{"formula": "Ga2In3Sb5", "sg": "#5", "xc": "r2SCAN+rVV10", "volume of the conventional unit cell [Å³]": 1280, "number of formula units Z": 4}
{"formula": "Al2In2PAs3", "sg": "#35", "xc": "mBEEF", "volume of the conventional unit cell [Å³]": 397.4, "number of formula units Z": 2, "volume per atom [Å³]": 24.83}
{"formula": "CdZnPtPd3", "sg": "#139", "xc": "PET-OMat-S (machine-learned potential)", "volume of the conventional unit cell [Å³]": 379.2, "number of formula units Z": 4, "volume per atom [Å³]": 15.80}
{"formula": "Ga2In2P3As", "sg": "#25", "xc": "DFT-PBEsol", "volume of the conventional unit cell [Å³]": 186.3, "number of formula units Z": 1}
{"formula": "Ni2Pt4Ge3", "sg": "#38", "xc": "DFT-PBEsol", "volume of the conventional unit cell (18 atoms) [Å³]": 257.1}
{"formula": "TaPdGe", "sg": "P4/nmm", "xc": "DFT-PBE", "volume of the conventional unit cell [Å³]": 103.3, "number of atoms in the cell": 6}
{"formula": "Ga3Zr", "sg": "#221", "xc": "DFT (r2SCAN)", "volume of the conventional unit cell [Å³]": 68.40, "number of atoms in the cell": 4}
{"formula": "Mo2B3", "sg": "#44", "xc": "HSE12s", "volume of the conventional unit cell [Å³]": 94.64, "number of formula units Z": 2}
{"formula": "xenotime-type LuPO4", "xc": "MS2", "volume of the conventional unit cell (24 atoms) [Å³]": 275.5}
{"formula": "Gd3Nd2Sb3", "sg": "P63/mcm", "xc": "PBE+U", "volume of the conventional unit cell [Å³]": 474.7, "number of atoms in the cell": 16}
{"formula": "ErOCl", "sg": "P4/nmm", "xc": "DFT (r2SCAN)", "remark": "doubtful: the cell isn't fully relaxed", "volume of the conventional unit cell (6 atoms) [Å³]": 99.20}
{"formula": "Cu2HOI", "sg": "#62", "xc": "DFT (r2SCAN)", "volume of the conventional unit cell (20 atoms) [Å³]": 354.3, "volume per atom [Å³]": 17.72}
{"formula": "Na2ZrMoO6", "sg": "R3", "xc": "PET-MAD-S 1.6+D3(BJ) (machine-learned potential)", "volume of the conventional unit cell (hexagonal axes, 30 atoms) [Å³]": 357.9, "volume per atom [Å³]": 11.93}
{"formula": "GaSrRbF6", "sg": "#149", "xc": "DFT (r2SCAN)", "volume of the conventional unit cell [Å³]": 171.3, "number of atoms in the cell": 9}
{"formula": "Zn3Cu2Pt3", "sg": "#71", "xc": "DFT (r2SCAN)", "volume of the conventional unit cell [Å³]": 217.5, "number of formula units Z": 2}
{"formula": "Ca2RhLiN", "sg": "P4/mmm", "xc": "DFT (r2SCAN)", "volume of the conventional unit cell (5 atoms) [Å³]": 97.02}